crystal, space group, system, method, result
Br7 Th1 Tl3, Cm, -, r2SCAN+rVV10, calculated least direct gap 3.49 eV; calculated band gap with spin-orbit coupling 3.17 eV
Sr2GeF8, C2/m, "(20-1) surface, ending in F over F and Sr", r2SCAN meta-GGA, filled surface states above valence top 0.77 eV; tensile surface stress averaged over directions 0.4 N/m
Cl6 K2 Np1 Tl1, P21/c, -, r2SCAN+rVV10 shifted to the HSE06 gap, refractive index at 589 nm (along c) 1.72; refractive index at 589 nm (perpendicular to the bc plane) 1.73; refractive index at 589 nm (along b) 1.75
Fe5 O12 Si3, Cc, -, r2SCAN+U, shear modulus 67.3 GPa; Young's modulus 178 GPa; Poisson ratio 0.32; density 4.55 g/cm³; hydrostatic bulk modulus 163 GPa; universal anisotropy index 0.06
Ba2 N15 Rb1, P2/c, -, r2SCAN meta-GGA, mean electron effective mass 1.80 m_e
Mn9 Te8, P1, -, r2SCAN+rVV10, hole mass (at 2° from c) 0.17 m_e; hole mass (at 18° from [1−10]) 2.8 m_e; hole mass (at 25° from the normal to the bc plane) 4.2 m_e
C3H5BrCuN3S, P21/c, -, r2SCAN+rVV10, elastic constant (C44) 4.3 GPa; elastic constant (C55) 8.0 GPa; elastic constant (C66) 11.2 GPa; elastic constant (C15) -0.8 GPa; elastic constant (C25) 0.3 GPa; elastic constant (C35) -7.6 GPa
Ca1 Mn1 O8 P2, C2/m, -, r2SCAN+U, largest spin moment within a sphere 2.55 μB
La5 Se6 Y1, C2/m, -, r2SCAN+rVV10, "electrons per atom (filled shells, La 5d) 2.2; electrons per atom (filled shells, La 4f) 0.2; band centre from the Fermi level (filled shells, La 4f) -2.26 eV; electrons per atom (filled shells, Y 4d) 2.0; electrons per atom (filled shells, Se 4p) 4.5; band centre from the Fermi level (filled shells, Se 4p) -4.58 eV"
C1 N1 Nb2 V2, P3m1, -, optB86b-vdW, density of states within about 0.2 eV of the Fermi level 0.480 states/eV per atom
Ca1 N1 Sn1 Y2, P4/mmm, -, r2SCAN meta-GGA, resistivity times mean free path along worst axis 23.4 ×10⁻¹⁶ Ω m²
Ba5SrAg3, C2/m, -, r2SCAN meta-GGA, states at the Fermi level 0.97 per eV per atom